Within r2SCAN, antimony-121 Mössbauer spectra of tetragonal La2Ni4Sn3Sb (space group P-4m2) is found to have a Sb isomer shift δ (vs. InSb) of 1.19 mm/s, a signed quadrupole coupling constant (QCC) of Sb of 7.67 mm/s, a Vzz at the Sb nucleus of -17.5 ×10²¹ V/m² and a (Vxx − Vyy)/Vzz at the Sb site of 0.00. orthorhombic CaRhAg (space group Imma) was studied in r2SCAN, where its E_f equals -0.31 eV/atom. The V_{Ca} defect in trigonal Ba2CaTe3 (space group P-3m1) was studied in r2SCAN+rVV10 with HSE06 band edges, where its ZPL of the conduction-band-to-defect transition (initial charge state +2) equals 1.31 eV, its Franck–Condon relaxation energy on electron trapping by the +2 charge state equals 0.68 eV, its ⟨ħω⟩ (e⁻ capture, initial q = +2) equals 10 meV, its lower bound on the electron–phonon coupling strength (Huang–Rhys S) for electron capture at defect charge +2 equals 65.9, its classical electron capture barrier ΔEb (initial charge +2) equals 0.14 eV and its vertical emission energy for radiative electron capture by the +2 state equals 0.63 eV. Within r2SCAN, V2CoH6 (space group I4/mmm) is found to have a net spin moment of 0.00 μB per atom. monoclinic B8O (space group Cm) was studied in r2SCAN, where its bulk modulus equals 216 GPa. orthorhombic Rh4PtB2 (space group Ima2) was studied in r2SCAN, where its unscreened free-carrier plasma energy ħω_p equals 3.59 eV, its lowest principal unscreened plasma frequency equals 3.10 eV, its lowest-energy plasmon equals 12.36 eV, its −ε′/ε″ (633 nm) equals 0.55, its fraction of incident sunlight absorbed by an opaque specimen equals 31 % and its luminous transmittance of a 10 nm thick film equals 22 %. monoclinic BaCoCr2O8 (space group C2/m) was studied in r2SCAN+U, where its effective mass of electrons equals 2.00 m_0. Within r2SCAN+SOC, holes in Ca4OCl6 (space group P63mc) (remark: The holes are so heavy that they may hop rather than move in bands, which the calculation assumes) is found to have a Seebeck coefficient at 900 K and a carrier concentration of 1e+18 cm⁻³ of 847 μV/K, a Seebeck coefficient at 900 K and a carrier concentration of 1e+19 cm⁻³ of 649 μV/K, a Seebeck coefficient at 900 K and a carrier concentration of 1e+20 cm⁻³ of 450 μV/K and a Seebeck coefficient at 900 K and a carrier concentration of 1e+21 cm⁻³ of 252 μV/K. orthorhombic MnGa2MoO8 (space group Cmmm) was studied in r2SCAN+U, where its rigidity modulus equals 103 GPa, its elastic modulus equals 265 GPa, its Poisson ratio (ν) equals 0.28, its ρ_calc equals 5.69 g cm⁻³, its bulk modulus B equals 188 GPa and its universal elastic anisotropy index equals 2.2. Within r2SCAN+rVV10, cubic Cd30SnSe24S8 (space group P-43m) is found to have a bulk modulus of 47 GPa. Within r2SCAN, CoP (space group Cmc21) is found to have an Im ε_inter at ħω = 3 eV of 17 and an Im ε_inter at ħω = 5 eV of 14. NiWO4 (space group C2/m) was studied in r2SCAN+U, where its elastic stiffness constant C44 equals 46.1 GPa, its elastic stiffness constant C55 equals 52.7 GPa, its elastic stiffness constant C66 equals 79.7 GPa, its elastic stiffness constant C15 equals -2.5 GPa, its elastic stiffness constant C25 equals 4.8 GPa and its elastic stiffness constant C35 equals -23.1 GPa. Within DD-RSH-CAM, N on Se's site in CuMg2AlSe4 (space group I-42m) (remark: further charges may be stable) is found to have a charge-state transition level (0/-) referenced to the VBM of 1.92 eV and a charge-state transition level (0/-) under the CBM of 1.77 eV. Within r2SCAN+SOC, tetragonal Ni2W(CN)8 (space group I4/mcm) (remark: The undoped crystal's own electrons and holes change the coefficient by 10 μV/K or more up to 10¹⁸ per cm³ at 900 K, and the second set's often at heavier doping and lower temperature too. Those values hang on the gap, and on giving electrons and holes the same relaxation time. r2SCAN usually makes a gap too narrow) is found to have a Seebeck coefficient S of the undoped material at 600 K of 373 μV/K and a Seebeck coefficient S of the undoped material at 900 K of 270 μV/K. tetragonal Cr2Th3N6 (space group I4/mmm) (u: 5.4, double counting: following, bands: pbesol, kelvin: 600) was studied in PBEsol+DMFT at 600 K with U = 5.4 eV, where its smaller of the magnetic-ion shares of the valence and conduction band edge states in DMFT, taken as 0 when no gap exists or a wide band sets it equals 0.00 %. rhombohedral Li3CaMnN3 (space group R-3) was studied in r2SCAN, where its AFM ordering temperature (TN) equals 36 K and its width of the magnon spectrum equals 46 meV. NbAs(001) on AlGaAs2(001) [zincblende (100)] was studied in r2SCAN+rVV10 with HSE06 band edges (remark: this method failed a lab check: a barrier's change between two metals on one substrate), where its electron injection barrier equals 0.799 eV and its hole injection barrier equals 0.951 eV. Within r2SCAN+SOC, hole carriers in orthorhombic ordered HgSe0.75S0.25 (space group Pmn21) (remark: The undoped crystal's own electrons and holes change the coefficient by 10 μV/K or more up to 10¹⁹ per cm³ at 300 K, up to 10²⁰ at 600 K and up to 10²⁰ at 900 K, and the second set's often at heavier doping and lower temperature too. Those values, of which some even have their sign reversed, hang on the gap, and on giving electrons and holes the same relaxation time. r2SCAN usually makes a gap too narrow. HSE06 gives these bands a gap of 0.01 eV) is found to have a Seebeck coefficient at room temperature and a carrier concentration of 1e+18 cm⁻³ of -73 μV/K, a Seebeck coefficient at room temperature and a carrier concentration of 1e+19 cm⁻³ of 57 μV/K, a Seebeck coefficient at room temperature and a carrier concentration of 1e+20 cm⁻³ of 135 μV/K and a Seebeck coefficient at room temperature and a carrier concentration of 1e+21 cm⁻³ of 49 μV/K. Within r2SCAN, tetragonal MgRu2Ge2 (space group P4/mbm) is found to have a volume of 14.8 Å^3/atom. Within r2SCAN+U+rVV10, monoclinic C6H12N2NiO6 (space group P21) is found to have a fully spin-polarised energy range at the top of the valence band of 0.58 eV and an absolute difference between majority- and minority-spin CBM energies of 1.37 eV. Within r2SCAN, SrGa2Al2 (space group I4/mmm) is found to have an Im ε_inter at ħω = 0.5 eV of 35, an Im ε_inter at ħω = 0.75 eV of 19, an Im ε_inter at ħω = 1 eV of 24, an Im ε_inter at ħω = 1.25 eV of 21, an Im ε_inter at ħω = 1.5 eV of 26 and an Im ε_inter at ħω = 2 eV of 24. orthorhombic Rb2KCo2F7 (space group Imm2) was studied in HSE06, where its calculated electronic band gap equals 5.11 eV. Within r2SCAN, orthorhombic BaSn2O3 (space group Pnna) is found to have an effective mass of electrons of 0.69 m_0. Within r2SCAN+rVV10, triclinic BaAg2SiTe3Se (space group P1) is found to have an energy separation between the two highest valence bands of 1.45 eV. Within r2SCAN+rVV10 with HSE06 band edges, the V_{Ge} defect in monoclinic GeAsSe (space group C2/m) is found to have a spectral width of the emission at room temperature (h⁺ capture, initial q = -2) of 0.23 eV. Mg3FePd12 (space group P4/mmm) was studied in r2SCAN+SOC, where its anisotropy constant K equals -0.17 MJ/m³, its anisotropy energy E_ani equals -0.25 meV per magnetic atom and its spin magnetization μ₀M equals 0.23 T. Within r2SCAN, monoclinic Hf2N2Po (space group P21/m) is found to have a volume of 18.7 Å^3/atom. Within r2SCAN, orthorhombic SrCu2P4 (space group Fddd) is found to have a reflectance at 450 nm of 42 %, a reflectance at 550 nm of 42 %, a reflectance at 633 nm of 39 % and a reflectance at 650 nm of 38 %. Within PBEsol+DMFT, Hf2Co3Ge (space group P63/mmc) is found to have a largest lasting magnetic moment of any d shell in the paramagnetic regime of 0.142 μB, a max. d-shell μ_inst of 1.442 μB and a quasiparticle mass renormalisation of 1.267. C substituting for Ge at the NiGe(101)/Ge(111) interface (1.79×10¹⁴ per cm²) was studied in r2SCAN (remark: another sort of site lies lower; a lone dopant may differ; an idealized interface; this method failed its lab check), where its energy of segregation from the germanium interior to the interface equals -0.58 eV, its impurity segregation energy (interface minus bulk NiGe) equals -0.69 eV and its impurity energy in bulk NiGe relative to bulk germanium equals 0.11 eV. tetragonal Ba2CaMg3 (space group P4/mmm) was studied in r2SCAN, where its E_f equals -0.05 eV/atom. The N_{i} defect in tetragonal CdGeN2 (cadmium germanium nitride) (space group I-42d) was studied in r2SCAN with HSE06 band edges (remark: further charges may be stable), where its charge-state transition level (3+/2+) under the CBM equals 1.88 eV, its charge-state transition level (2+/+) referenced to the VBM equals 1.02 eV, its charge-state transition level (2+/+) under the CBM equals 1.00 eV, its charge-state transition level (+/0) referenced to the VBM equals 1.85 eV and its charge-state transition level (+/0) under the CBM equals 0.17 eV.